DFT results

| Compound | Symmetry | System | Theory | Remark | Result |
|---|---|---|---|---|---|
| monoclinic In₂Zn₅Te₈(111) surface | P2 | - | r²SCAN+rVV10 | may be polar | surface energy per unit area 0.5 J/m^2 |
| rhombohedral Ga₄Ir₂RuLa | R3̄m | - | DFT (r2SCAN) | - | magnitude of the Ru quadrupole coupling constant 36.6 MHz; frequency of the uppermost Ru NQR line 11.0 MHz |
| hexagonal RhCuO₂ | P6₃/mmc | mobile holes (h⁺) | r²SCAN + spin-orbit coupling | The undoped crystal's own electrons and holes change the coefficient by 10 μV/K or more up to 10¹⁹ per cm³ at 900 K, and the second set's often at heavier doping and lower temperature too. Those values, of which some even have their sign reversed, hang on the gap, and on giving electrons and holes the same relaxation time. r2SCAN usually makes a gap too narrow. HSE06 gives these bands a gap of 2.25 eV | Seebeck coefficient α for a doping density of 1e+18/cm³ at 300 K 686 uV/K; Seebeck coefficient α for a doping density of 1e+19/cm³ at 300 K 488 uV/K; Seebeck coefficient α for a doping density of 1e+20/cm³ at 300 K 296 uV/K; Seebeck coefficient α for a doping density of 1e+21/cm³ at 300 K 128 uV/K |
| triclinic C₄H₈N₁₀O₈ | P1̄ | at 2 GPa | r²SCAN+D3(BJ) | without LO-TO splitting | top zone-centre optical mode 3481 cm⁻¹ |
| tetragonal InCa₄O₅ | I4/m | - | DFT (r2SCAN) | - | wavelength of the reflectance dip 590 nm; reflectivity at the bottom of the spectral dip 9 % |
| cubic BaKP | F4̄3m | -1.2% biaxial strain in the (110) plane | AK13 | doubtful | harmonic average of the effective mass of holes over crystal directions 1.873 mₑ |
| amorphous Zn-Si-W-O (cation ratio Zn:Si:W = 60:20:20) | - | - | r²SCAN+rVV10 | a learned potential made the glass; this method failed its lab check; its conductivities tend to be low | Allen-Feldman thermal conductivity at 100 K 0.370 W m-1 K-1; Allen-Feldman thermal conductivity at 150 K 0.466 W m-1 K-1; Allen-Feldman thermal conductivity at 200 K 0.527 W m-1 K-1; Allen-Feldman thermal conductivity at 250 K 0.568 W m-1 K-1; Allen-Feldman thermal conductivity at 400 K 0.639 W m-1 K-1; Allen-Feldman thermal conductivity at 500 K 0.663 W m-1 K-1 |
| tetragonal TiHf₂O₆ | P4₂/mnm | - | DFT (r2SCAN) | - | net spin moment 0.0 Bohr magnetons per atom |
| orthorhombic RhGeTe | Pbca | point defect V_Te, in the growth that favours it most | r²SCAN with HSE06 band edges | further charges may be stable | energy of defect formation with the Fermi level at the gap centre 2.51 eV |
| trigonal RuIn₂O₅ | P3̄m1 | - | DFT (r2SCAN) | - | crystallographic density Dx 6.73 g/cm³; E_compound − E_competing phases 281 meV/atom; cohesive energy (E_coh) 4.49 eV/atom |
| orthorhombic Ga₃Co₂Sc | Cmcm | - | DFT (r2SCAN) | - | first-neighbor distance r(Co–Ga) 2.35 angstrom; first-neighbor distance r(Sc–Co) 2.85 angstrom |
| monoclinic In₃IrSr₃ | C2/m | - | DFT (r2SCAN) | - | formation energy -0.5 eV/atom |